DFT results

beta-Y2Si2O7 (space group C2/m) was studied in PBEsol, where its unit cell volume (22 atoms) equals 285.1 Å³.

HfTa2TiSi2 (space group Pmc21) was studied in AM05, where its unit cell volume (12 atoms) equals 192.9 Å³.